Computed values

[HSE06] Mg2Zr3In3 in C222: cell volume (Z = 2) = 359.0 Å³
[PET-MAD-S 1.6+D3(BJ) (machine-learned potential)] InGaAlSb3 in Imm2: cell volume V (Z = 2) = 366.7 Å³
[r2SCAN] Li3MgGe3O8 in R-3m: volume of the unit cell (hexagonal axes) = 433.8 Å³, number of atoms in the cell = 45, volume per atom = 9.640 Å³
[r2SCAN] Pr3Pt3Sb4 in I-43d: unit cell volume = 996.4 Å³, number of formula units Z = 4, volume per atom = 24.91 Å³
[SG4] Sb3Te4 in P63/m: unit cell volume = 426.6 Å³, number of atoms in the cell = 14
[PET-MAD-S 1.6+D3(BJ) (machine-learned potential)] CdBr2 in Fm-3m: unit-cell volume = 326.3 Å³, number of formula units Z = 4
[r2SCAN+rVV10] RuIr2O7 in Cc: cell volume (40 atoms) = 418.8 Å³, volume per atom = 10.47 Å³
[r2SCAN] YPtSn in F-43m: cell volume (12 atoms) = 289.9 Å³, volume per atom = 24.16 Å³
[PBE] Be4MnZn in F-43m: cell volume (24 atoms) = 228.4 Å³
[r2SCAN] InAuCuBi in P3m1: unit-cell volume (4 atoms) = 87.44 Å³
[TPSSh] KAg2TlSe2 in P-3m1: unit cell volume = 161.9 Å³, number of atoms in the cell = 6
[r2SCAN] ZrTi2N2 in R-3m: conventional cell volume (hexagonal axes) = 184.9 Å³, number of atoms in the cell = 15
[MACE-MPA-0 (machine-learned potential)] Cs2TlPO4 in Imm2: volume of the unit cell (16 atoms) = 356.5 Å³
[LDA] ZrV in Cmmm (remark: doubtful): volume of the unit cell = 66.89 Å³, number of formula units Z = 2, volume per atom = 16.72 Å³
[OFR2] Co2MnGe in Fm-3m: unit-cell volume (16 atoms) = 181.3 Å³
[r2SCAN+rVV10] Ag2HgSnS4 in Pmn21: unit cell volume = 388.8 Å³, number of formula units Z = 2
[r2SCAN] YRuGe3 in I4mm: unit cell volume = 189.4 Å³, number of formula units Z = 2
[SevenNet-l3i5 (machine-learned potential)] TlVO3 in Pbcm: conventional cell volume (Z = 4) = 365.7 Å³, volume per atom = 18.29 Å³
[PBE] CoMo3 in R-3m (remark: not the ground state): unit cell volume (hexagonal axes) = 176.6 Å³, number of atoms in the cell = 12, volume per atom = 14.71 Å³
[rMS-RPBEl] Au3Al2GaSe6 in C2/m: volume of the conventional unit cell = 569.6 Å³, number of atoms in the cell = 24
[r2SCAN] germanium nitride in I-43d: cell volume V (28 atoms) = 315.2 Å³
[PBEsol] AlB2P2As in I-4m2: volume of the unit cell = 179.7 Å³, number of formula units Z = 2
[HSE06] SrLa2S2F4 in I4/mmm: unit cell volume = 325.3 Å³, number of formula units Z = 2
[r2SCAN] Ba3In2O6 in I4/mmm: conventional cell volume = 383.2 Å³, number of atoms in the cell = 22, volume per atom = 17.42 Å³
[r2SCAN] Ti2Pd3Pt3 in P63/mmc: volume of the conventional unit cell (16 atoms) = 238.4 Å³, volume per atom = 14.90 Å³
[LDA] BaMnSb in P4/nmm (remark: not the ground state): unit cell volume (Z = 2) = 161.3 Å³, volume per atom = 26.89 Å³
[r2SCAN+rVV10] Mo2Se5 in R-3m: cell volume (hexagonal axes, Z = 3) = 456.1 Å³, volume per atom = 21.72 Å³
[r2SCAN] Zn4OTe3 in P-43m: conventional cell volume (8 atoms) = 187.6 Å³
[HSE06] Pt3CuAl2 in P3m1: volume of the unit cell = 88.28 Å³, number of formula units Z = 1, volume per atom = 14.71 Å³
[PBE] AlGa5As4Sb2 in P1: unit cell volume = 307.8 Å³, number of formula units Z = 1, volume per atom = 25.65 Å³
[CHGNet 0.3.0 (machine-learned potential)] SrRu2TiO6 in P4/mmm: volume of the unit cell (10 atoms) = 117.5 Å³, volume per atom = 11.75 Å³
[r2SCAN] ScZrFeSiGe in Cm: cell volume V (20 atoms) = 327.3 Å³, volume per atom = 16.36 Å³